Simulation summary

With phonons alone in r2SCAN, at 300 K, we obtain for MgPd2 (Pnma) an electron mean free path λ at 300 K (r2SCAN, with any SOC correction) of 39.0 nm and a phonon-limited electrical resistivity at 300 K of 4.90 μΩ-cm.